DFT results

TiAuZn2 in No. 225
functional: PBEsol+DMFT
electronic specific heat coefficient Cel/T: 11.764 mJ/(mol K²)

Zr4CoBi2 in No. 140
functional: r²SCAN
energy above the convex hull: 11 meV atom⁻¹
cohesive energy: 5.00 eV per atom
D(EF): 0.46 per eV per atom
bare linear specific-heat coefficient γb: 7.63 mJ/(mol K²)
theoretical density: 8.64 g/cm3
formation enthalpy with spin-orbit coupling: -0.395 eV per atom

ScMgInSn in No. 47
functional: r²SCAN
energy above the convex hull: 41 meV atom⁻¹
cohesive energy: 3.27 eV per atom
D(EF): 0.45 per eV per atom
bare linear specific-heat coefficient γb: 4.20 mJ/(mol K²)
theoretical density: 5.67 g/cm3
formation enthalpy with spin-orbit coupling: -0.419 eV per atom

V6WRe in No. 123
functional: r²SCAN
energy above the convex hull: 9 meV atom⁻¹
cohesive energy: 5.62 eV per atom
D(EF): 1.12 per eV per atom
bare linear specific-heat coefficient γb: 21.04 mJ/(mol K²)
theoretical density: 10.25 g/cm3
formation enthalpy with spin-orbit coupling: -0.168 eV per atom

Rb2Zn(H2P2O7)2·2H2O in No. 2
functional: r²SCAN
50 K vibrational entropy: 65 J/(mol K)
100 K vibrational entropy: 174 J/(mol K)
200 K vibrational entropy: 360 J/(mol K)
298 K vibrational entropy: 512 J/(mol K)
600 K vibrational entropy: 868 J/(mol K)
1000 K vibrational entropy: 1190 J/(mol K)

CaMg30AlO32 in No. 123
functional: r²SCAN
energy above the convex hull: 57 meV atom⁻¹
cohesive energy: 5.23 eV per atom
D(EF): 0.03 per eV per atom
bare linear specific-heat coefficient γb: 3.8 mJ/(mol K²)
theoretical density: 3.56 g/cm3

Ge5Sb17Se78 glass
functional: r2SCAN+rVV10
remark: a learned potential made the glass
lattice vibrational entropy at room temperature: 5.34 k_B per atom
zero-point energy (ZPE): 23.7 meV atom⁻¹

Li6VCl8 in No. 225
functional: r2SCAN+U
50 K vibrational entropy: 30 J/(mol K)
100 K vibrational entropy: 126 J/(mol K)
200 K vibrational entropy: 312 J/(mol K)
298 K vibrational entropy: 444 J/(mol K)
600 K vibrational entropy: 694 J/(mol K)
1000 K vibrational entropy: 884 J/(mol K)

Sr2Rh6P5 in No. 139
functional: r²SCAN
energy above the convex hull: 33 meV atom⁻¹
cohesive energy: 5.10 eV per atom
D(EF): 0.40 per eV per atom
bare linear specific-heat coefficient γb: 12.2 mJ/(mol K²)
theoretical density: 6.96 g/cm3

MoPt2GeSi2 in No. 26
functional: r²SCAN
energy above the convex hull: 10 meV atom⁻¹
cohesive energy: 5.58 eV per atom
D(EF): 0.19 per eV per atom
bare linear specific-heat coefficient γb: 2.70 mJ/(mol K²)
theoretical density: 11.26 g/cm3
formation enthalpy with spin-orbit coupling: -0.529 eV per atom

MgZnSi2P4 in I-4
functional: r²SCAN
V(300 K): 20.05 A^3/atom
density ρ at room temperature: 2.79 g/cm3
bulk modulus K0 in the static approximation: 86 GPa
modulus of hydrostatic compression at a temperature of 0 K: 84 GPa
modulus of hydrostatic compression at a temperature of 300 K: 83 GPa
heat capacity at constant pressure (T = 300 K): 167.2 J/(mol K)

YGeTe3 in No. 148
functional: r2SCAN+rVV10, harmonic, at constant volume
constant-volume heat capacity at 298 K (r2SCAN, harmonic approximation): 120.0 J/(mol K)